ZnNi2In in #25, in the ZnPt2In lattice by DFT-r2SCAN -> lowest q = 0 optical phonon frequency ν_opt (minus sign if imaginary) 32.91 cm⁻¹
ordered ScTe0.5S0.5 in #194 by MACE-MPA-0 (machine-learned potential) -> lowest q = 0 optical phonon frequency ν_opt (minus sign if imaginary) 78.51 cm⁻¹
HfTiSi in #129, under uniaxial strain of +1.6% in the [110] direction by DFT-HSE06 -> lowest q = 0 optical phonon frequency ν_opt (minus sign if imaginary) 106.1 cm⁻¹
MgZnGa in F-43m by DFT-PBEsol -> lowest q = 0 optical phonon frequency ν_opt (minus sign if imaginary) 154.5 cm⁻¹, electron-phonon coupling constant λ 0.370, electron mean free path (EMFP) at 300 K 15.21 nm
Sc3InYN5 in #44 by DFT-r2SCAN -> lowest q = 0 optical phonon frequency ν_opt (minus sign if imaginary) 104.1 cm⁻¹
CrCu5 in #123 by DFT-PBEsol (remark: not the ground state; doubtful) -> lowest q = 0 optical phonon frequency ν_opt (minus sign if imaginary) 91.31 cm⁻¹
SiCl3 in #148, P = 8 GPa by PBEsol+D3 -> lowest q = 0 optical phonon frequency ν_opt (minus sign if imaginary) 69.43 cm⁻¹
ordered Hg0.25Zn0.75Te0.25Se0.75 in #6 by DFT-PBEsol -> lowest q = 0 optical phonon frequency ν_opt (minus sign if imaginary) 28.73 cm⁻¹